First-principles data

Cu3 Ni5 [Cmmm] by r²SCAN + spin-orbit coupling -> spin magnetisation 0.35 T
Cr2TaSe6 [C2/m] by r²SCAN + spin-orbit coupling -> spin magnetisation 0.31 T
As2 Mn1 Pd7 Te2 [I4/mmm] by r²SCAN + spin-orbit coupling -> spin magnetisation 0.23 T
Al1 Mn1 [I41/amd] by r²SCAN + spin-orbit coupling -> spin magnetisation 1.27 T [experiment: Al1 Mn1 (L1_0, P4/mmm): saturation magnetisation = 0.704 T (298 K)]
Cr3 Fe1 Rh12 [P4/mmm] by r²SCAN + spin-orbit coupling -> spin magnetisation 0.08 T
Co4 Ga1 Mn2 Si1 [R-3m] by r²SCAN + spin-orbit coupling -> spin magnetisation 1.20 T
Fe1 Ni6 Pd1 [P4/mmm] by r²SCAN + spin-orbit coupling -> spin magnetisation 0.98 T
CaLa3N4 [Pm-3m] by r²SCAN + spin-orbit coupling -> spin magnetisation 0.07 T
Zr2MnRh [P4/mmm] by r²SCAN + spin-orbit coupling -> spin magnetisation 0.33 T
HfFe4Ni15 [P4/mmm] by r²SCAN + spin-orbit coupling -> spin magnetisation 1.12 T
Mn3CrSe6 [R-3] by r²SCAN + spin-orbit coupling -> spin magnetisation 0.83 T
Ga4 Mn1 Rh5 [P4/mmm] by r²SCAN + spin-orbit coupling -> spin magnetisation 0.40 T
MgReF6 [R-3] by r²SCAN + spin-orbit coupling -> spin magnetisation 0.33 T
Ir2 Ti3 V1 [P-3m1] by r²SCAN + spin-orbit coupling -> spin magnetisation 0.12 T
Co1 Zr4 [I4/m] by r²SCAN + spin-orbit coupling -> spin magnetisation 0.15 T
Co2 Ir1 [Cmcm] by r²SCAN + spin-orbit coupling -> spin magnetisation 1.45 T
Co1 Pt2 [I4/mmm] by r²SCAN + spin-orbit coupling -> spin magnetisation 0.77 T
Cr1 Rh3 Ti4 [P4/mmm] by r²SCAN + spin-orbit coupling -> spin magnetisation 0.05 T
Sc2TaCo3 [Cmmm] by r²SCAN + spin-orbit coupling -> spin magnetisation 0.27 T
Fe3 Mn1 Pd12 [P4/mmm] by r²SCAN + spin-orbit coupling -> spin magnetisation 0.92 T
Cu1 Fe2 Rh5 [I4/mmm] by r²SCAN + spin-orbit coupling -> spin magnetisation 1.05 T
Cu3 Ni7 [C2/m] by r²SCAN + spin-orbit coupling -> spin magnetisation 0.44 T [experiment: Cu0.3Ni0.7 (alloy): saturation magnetisation = 0.17 T (150 K, 23.4 nm thick film, at 4.5 kOe, polarized neutron reflectometry)]
Ni8RhPt2 [C2/m] by r²SCAN + spin-orbit coupling -> spin magnetisation 0.73 T
Cr1 Ni14 V1 [P4/mmm] by r²SCAN + spin-orbit coupling -> spin magnetisation 0.55 T